Computed values

When Pb2Sc2O5 (Pbam) (at 6 GPa) is calculated with SevenNet-0 (machine-learned potential), the volume is 14.5 Å³/atom.
We ran r2SCAN on Ag₂InAl₂ (P4/mbm, tetragonal) and found that its mean Bader basin volume (Ag) is 21.7 Å³, its mean Bader basin volume (In) is 22.6 Å³ and its mean Bader basin volume (Al) is 14.3 Å³.